DFT results

Calculations on iron (P6₃/mmc, No. 194) with r²SCAN yield an interband ε2 (0.5 eV) of 53, an interband ε2 (0.75 eV) of 42, an interband ε2 (1 eV) of 23, an interband ε2 (1.25 eV) of 16, an interband ε2 (1.5 eV) of 16 and an interband ε2 (2 eV) of 17.

With r²SCAN, we obtain for HgCd₂TeSe₂ (Imm2, No. 44) a formation energy of -0.54 eV per atom.

With r2SCAN+rVV10, we obtain for Na₂ZnGeSe₄ (I-4, No. 82) an energy above hull of 20 meV/atom, a cohesive energy of 3.21 eV/atom and a density of 4.05 g/cm³.

Calculations on barium tritelluride (P-42₁m, No. 113) with r2SCAN+rVV10 and r2SCAN (remark: signs depend on the cell's orientation) yield a piezoelectric strain coefficient (d14) of -0.8 pC/N and a piezoelectric strain coefficient (d36) of 2.9 pC/N.

With r2SCAN+rVV10, we obtain for the 121Sb nuclear gamma resonance (NGR) spectrum of Tb₅Sb₃ (P6₃/mcm, No. 193) an isomer shift against InSb (Sb) of 1.64 mm/s, a quadrupole coupling (Sb) of -2.93 mm/s, a field gradient Vzz (Sb) of 6.69 ×10²¹ V/m² and a field gradient's asymmetry (Sb) of 0.28.

With r²SCAN, we obtain for ZnMnZrS₄ (Imma, No. 74) an elastic constant (C44) of 38.0 GPa, an elastic constant (C55) of 38.9 GPa and an elastic constant (C66) of 21.5 GPa.

Calculations on C₁₂H₈N₂O₄Zn (Fdd2, No. 43) with r2SCAN + spin-orbit coupling yield a valence spin splitting of 0.00 meV and a conduction spin splitting of 0.00 meV.

With r²SCAN, we obtain for CaAg₃Ga₂ (P6/mmm, No. 191) a width of hyperbolic range of 0.00 eV and a mean interband ε2 from 800 to 2500 nm of 41.

With r2SCAN+U+rVV10, we obtain for Rb₂LiVCl₆ (C2/m, No. 12) a distance to the next valence band of its spin of 0.00 eV.

Calculations on PbCrO(BO3) (Pnma) (at 600 K) with r2SCAN+U yield a lattice thermal conductivity (a) of 2.3 W/(m K), a lattice thermal conductivity (b) of 4.7 W/(m K) and a lattice thermal conductivity (c) of 3.3 W/(m K).

With HSE06, we obtain for the (001) surface of Ca3MgO4 (Pmmm) (ending in half a plane of CaO over Ca, from the bulk band edges) a surface ionization energy of 4.93 eV.

Calculations on BaSrNi₂O₆ (P-6m2, No. 187) with r2SCAN+U yield a field gradient Vzz (Ba) of 16.0 ×10²¹ V/m², a field gradient's asymmetry (Ba) of 0.00, a quadrupole coupling size (Ba) of 91.3 MHz, a highest NQR line (Ba) of 45.6 MHz, a field gradient Vzz (Sr) of 6.92 ×10²¹ V/m² and a field gradient's asymmetry (Sr) of 0.00.

With r2SCAN+rVV10, we obtain for KHgAsSe₃ (P2₁/m, No. 11) a nearest neighbours (As–Se) of 2.38 Å, a nearest neighbours (Hg–Se) of 2.64 Å and a nearest neighbours (K–Se) of 3.30 Å.

With r2SCAN+rVV10, we obtain for ordered MoTe₁.₅Se₀.₅ (Pm, No. 6) a resistivity times mean free path along worst axis of 325 ×10⁻¹⁶ Ω m².

Calculations on BaSr3Sn4O12 (Pm) with r²SCAN yield an elastic constant (C46) of 0.9 GPa.

Calculations on interstitial Cl in matlockite-type SrClF (P4/nmm) with r2SCAN with HSE06 band edges (remark: further charges may be stable) yield an emission width at 300 K (electron capture at charge 0) of 0.90 eV.

Calculations on the Hf–Ga₂AsP(001) interface with r2SCAN with HSE06 band edges (remark: this method failed a lab check: a barrier's change between two contacts on one III–V crystal; this method failed a lab check: a barrier's change between two nitrides or other such compounds on Si or Ge) yield an electron barrier of 0.80 eV and a hole barrier of 1.01 eV.

With DD-RSH-CAM with spin-orbit coupling, we obtain for ZrSn₂O₆ (P4₂/mnm, No. 136) a calculated excess of the least direct gap over the band gap by DD-RSH-CAM of 0.00 eV.

With r2SCAN+rVV10, we obtain for the body-centered cubic Ta(110)/orthorhombic ZnSiN₂(010) interface, fit 2 a shortest distance across of 2.17 Å and an interface dipole of 0.888 eV.

With r2SCAN+rVV10, we obtain for Na₃NpO₄(OH)₂·6H₂O (C2/c, No. 15) a volume of 9.1 Å³ per atom.

Calculations on TiNi₆Sn (P4/mmm, No. 123) with r²SCAN yield a unscreened plasma energy of free electrons of 2.47 eV, a least unscreened plasma energy over polarisations of 2.42 eV, a lowest plasmon of 15.12 eV, a plasmonic quality −ε1/ε2 at 633 nm of 0.32, a sunlight absorbed by an opaque piece of 35 % and a daylight through a 10 nm film of 17 %.

With r2SCAN+rVV10 shifted to the HSE06 gap, we obtain for Tl₃Nd₂AcTe₆ (C2/m, No. 12) a refractive index at long wavelengths of 2.92, an electronic permittivity of 8.55, a refractive index at 589 nm of 3.39, a birefringence at long wavelengths of 0.012, a birefringence at 589 nm of 0.008 and an onset of direct absorption at 1 per μm of 2.30 eV.

Calculations on scandium aluminate (P2₁/m, No. 11) with r²SCAN yield an electron density of states mass of 4.3 m_e, an effective density of conduction states at 300 K of 2.2e+20 per cm³, a distance to the next conduction band of 0.10 eV, a hole mass of 2.9 m_e, a hole density of states mass of 7.4 m_e and an effective density of valence states at 300 K of 5e+20 per cm³.

Calculations on La2Ni3GaGe4 (P-4m2) with r²SCAN yield a field gradient Vzz (La) of 5.10 ×10²¹ V/m², a field gradient's asymmetry (La) of 0.84, a quadrupole coupling size (La) of 25.4 MHz, a highest NQR line (La) of 5.03 MHz, a field gradient Vzz (Ga) of -4.52 ×10²¹ V/m² and a field gradient's asymmetry (Ga) of 0.00.